First-principles data

Task: estimate the isotropic Eliashberg theory in PBEsol result for Sc2Ti3CN4 (R-3m, no. 166).
Answer: superconducting critical temperature T_c from the isotropic Eliashberg equations 0.3 K

Q: What does isotropic Eliashberg theory in PBEsol give for AlB2-type BaGa2 (P6/mmm, no. 191)?
A: The superconducting critical temperature T_c from the isotropic Eliashberg equations is 2.2 K.